Calculations on CaYAu3 (space group Cmcm) with r2SCAN meta-GGA yield a spectral extent of optical hyperbolicity of 0.00 eV and an absorptive part ε_2 of the interband dielectric function averaged from 800 to 2500 nm of 34. Calculations on Pt2NbGe (space group Pmma) with r2SCAN meta-GGA yield a spectral extent of optical hyperbolicity of 0.00 eV and an absorptive part ε_2 of the interband dielectric function averaged from 800 to 2500 nm of 43. Calculations on Mg2Zn2In3 (space group Cmmm) with r2SCAN meta-GGA yield a spectral extent of optical hyperbolicity of 0.00 eV and an absorptive part ε_2 of the interband dielectric function averaged from 800 to 2500 nm of 71. With r2SCAN meta-GGA, we obtain for LuCu4Al8 (space group I4/mmm) a spectral extent of optical hyperbolicity of 0.00 eV and an absorptive part ε_2 of the interband dielectric function averaged from 800 to 2500 nm of 62. With r2SCAN meta-GGA, we obtain for SrGaSn3 (space group C2/m) a spectral extent of optical hyperbolicity of 0.00 eV and an absorptive part ε_2 of the interband dielectric function averaged from 800 to 2500 nm of 49. Calculations on Ti5Ga2Al (space group I4/mmm) with r2SCAN meta-GGA yield a spectral extent of optical hyperbolicity of 0.00 eV and an absorptive part ε_2 of the interband dielectric function averaged from 800 to 2500 nm of 44. Calculations on Sc4RhCu2In (space group R-3m) with r2SCAN meta-GGA yield a spectral extent of optical hyperbolicity of 0.00 eV and an absorptive part ε_2 of the interband dielectric function averaged from 800 to 2500 nm of 31. Calculations on Mg8Ag6Sn (space group R-3) with r2SCAN meta-GGA yield a spectral extent of optical hyperbolicity of 0.00 eV and an absorptive part ε_2 of the interband dielectric function averaged from 800 to 2500 nm of 45. With r2SCAN meta-GGA, we obtain for Y3Zn4Ga4 (space group Immm) a spectral extent of optical hyperbolicity of 0.00 eV and an absorptive part ε_2 of the interband dielectric function averaged from 800 to 2500 nm of 33. With r2SCAN meta-GGA, we obtain for Ti2Ni9Sn (space group P4/mmm) a spectral extent of optical hyperbolicity of 0.00 eV and an absorptive part ε_2 of the interband dielectric function averaged from 800 to 2500 nm of 50. Calculations on Ca2ScRh7P3 (space group I-4m2) with r2SCAN meta-GGA yield a spectral extent of optical hyperbolicity of 0.00 eV and an absorptive part ε_2 of the interband dielectric function averaged from 800 to 2500 nm of 43. Calculations on Mg2PdAl (space group P63/mmc) with r2SCAN meta-GGA yield a spectral extent of optical hyperbolicity of 0.51 eV and an absorptive part ε_2 of the interband dielectric function averaged from 800 to 2500 nm of 18. Calculations on Sr2PtGa7 (space group P-4m2) with r2SCAN meta-GGA yield a spectral extent of optical hyperbolicity of 0.00 eV and an absorptive part ε_2 of the interband dielectric function averaged from 800 to 2500 nm of 30. With r2SCAN meta-GGA, we obtain for Sr2MgPd2 (space group C2/m) a spectral extent of optical hyperbolicity of 0.00 eV and an absorptive part ε_2 of the interband dielectric function averaged from 800 to 2500 nm of 33. With r2SCAN meta-GGA, we obtain for Fe3Co (space group P4/nmm) a spectral extent of optical hyperbolicity of 0.00 eV and an absorptive part ε_2 of the interband dielectric function averaged from 800 to 2500 nm of 27. With r2SCAN meta-GGA, we obtain for BaPtZnIn2 (space group P4/nmm) a spectral extent of optical hyperbolicity of 0.00 eV and an absorptive part ε_2 of the interband dielectric function averaged from 800 to 2500 nm of 32. With r2SCAN meta-GGA, we obtain for Ba3Ag4In2 (space group C2/m) a spectral extent of optical hyperbolicity of 0.00 eV and an absorptive part ε_2 of the interband dielectric function averaged from 800 to 2500 nm of 36. With r2SCAN meta-GGA, we obtain for Sr2Pt3AuGe4 (space group P-4m2) a spectral extent of optical hyperbolicity of 0.00 eV and an absorptive part ε_2 of the interband dielectric function averaged from 800 to 2500 nm of 35. With r2SCAN meta-GGA, we obtain for Rh8Zn (space group I4/mmm) a spectral extent of optical hyperbolicity of 0.00 eV and an absorptive part ε_2 of the interband dielectric function averaged from 800 to 2500 nm of 98. With r2SCAN meta-GGA, we obtain for Au2ZrGa (space group I4/mmm) a spectral extent of optical hyperbolicity of 0.00 eV and an absorptive part ε_2 of the interband dielectric function averaged from 800 to 2500 nm of 35. With r2SCAN meta-GGA, we obtain for Ni2RhP (space group Cmcm) a spectral extent of optical hyperbolicity of 0.00 eV and an absorptive part ε_2 of the interband dielectric function averaged from 800 to 2500 nm of 47. With r2SCAN meta-GGA, we obtain for Rh3Sb (space group P63/mmc) a spectral extent of optical hyperbolicity of 0.00 eV and an absorptive part ε_2 of the interband dielectric function averaged from 800 to 2500 nm of 42. Calculations on IrCuZn4 (space group Cmcm) with r2SCAN meta-GGA yield a spectral extent of optical hyperbolicity of 0.00 eV and an absorptive part ε_2 of the interband dielectric function averaged from 800 to 2500 nm of 31. With r2SCAN meta-GGA, we obtain for V12Co3Ni (space group Pmmm) a spectral extent of optical hyperbolicity of 0.00 eV and an absorptive part ε_2 of the interband dielectric function averaged from 800 to 2500 nm of 72.